Calculated properties

Task: estimate the r2SCAN+rVV10 result for CsRbO (Pnma).
Answer: unit cell volume (12 atoms) 302.2 Å³